At the PET-OMat-S (machine-learned potential) level, trigonal InGa<sub>2</sub>Al<sub>3</sub>P<sub>6</sub> (P3m1, No. 156) shows a shear modulus (Hill average) of 43.18 GPa, a Young's modulus (Hill average) of 108.6 GPa, an elastic constant C11 of 135.3 GPa, an elastic constant C12 of 49.11 GPa, an elastic constant C13 of 35.47 GPa and an elastic constant C33 of 159.5 GPa.
According to PET-OMat-S (machine-learned potential), Cu2Ga2Sn (P-3m1) has a shear modulus (Hill average) of 10.62 GPa, a Young's modulus (Hill average) of 30.25 GPa, an elastic constant C11 of 90.86 GPa, an elastic constant C12 of 57.18 GPa, an elastic constant C13 of 55.70 GPa and an elastic constant C33 of 83.78 GPa.
According to PET-OMat-S (machine-learned potential), tetragonal Mg<sub>2</sub>GeSiN<sub>4</sub> (I-4, No. 82) has a shear modulus (Hill average) of 87.90 GPa, a Young's modulus (Hill average) of 221.8 GPa, an elastic constant C11 of 265.7 GPa, an elastic constant C12 of 87.25 GPa, an elastic constant C13 of 131.5 GPa and an elastic constant C33 of 176.1 GPa.
According to PET-MAD-S 1.6 (machine-learned potential), tetragonal Na<sub>2</sub>ZnSnS<sub>4</sub> (I-42m, No. 121) has a shear modulus (Hill average) of 9.10 GPa, a Young's modulus (Hill average) of 25.43 GPa, an elastic constant C11 of 48.81 GPa, an elastic constant C12 of 42.88 GPa, an elastic constant C13 of 29.59 GPa and an elastic constant C33 of 68.39 GPa.
At the PET-MAD-S 1.6 (machine-learned potential) level, tetragonal TaAu<sub>4</sub>Ag (P4/mmm, No. 123) shows a shear modulus (Hill average) of 34.72 GPa, a Young's modulus (Hill average) of 95.45 GPa, an elastic constant C11 of 183.5 GPa, an elastic constant C12 of 104.2 GPa, an elastic constant C13 of 103.1 GPa and an elastic constant C33 of 157.0 GPa.
According to rev-vdW-DF2, rhombohedral Ca<sub>2</sub>MnBr<sub>6</sub> (R-3, No. 148) has a shear modulus (Hill average) of 9.22 GPa, a Young's modulus (Hill average) of 23.45 GPa, an elastic constant C11 of 43.86 GPa, an elastic constant C12 of 12.44 GPa, an elastic constant C13 of 8.28 GPa and an elastic constant C33 of 20.23 GPa.
At the PET-OMat-S (machine-learned potential) level, triclinic RbMgAsBrCl<sub>5</sub> (P1, No. 1) shows a shear modulus (Hill average) of 6.57 GPa, a Young's modulus (Hill average) of 17.22 GPa, a highest zone-centre vibration of the computed cell of 297.4 cm⁻¹, an energy of mixing from RbMgAsCl6 and RbMgAsBr6 in the P312 structure of -0.496 meV/atom, a Poisson's ratio (Hill average) of 0.311 and a longitudinal speed of sound in a polycrystal of 3.055 km/s.
According to MACE-MPA-0 (machine-learned potential), rhombohedral MoPt<sub>4</sub> (R-3m, No. 166) has a shear modulus (Hill average) of 66.46 GPa, a Young's modulus (Hill average) of 183.3 GPa, an elastic constant C11 of 364.4 GPa, an elastic constant C12 of 220.0 GPa, an elastic constant C13 of 175.5 GPa and an elastic constant C33 of 401.2 GPa.